We ran r²SCAN on RbCdTlCl6 (space group P312) and found that its unit-cell volume is 292.0 Å³, its number of formula units Z is 1 and its volume per atom is 32.44 Å³.

We ran GGA-PBEsol on stannite-type Ag2ZnGeS4 and found that its cell volume V is 333.7 Å³, its number of atoms in the cell is 16 and its volume per atom is 20.86 Å³.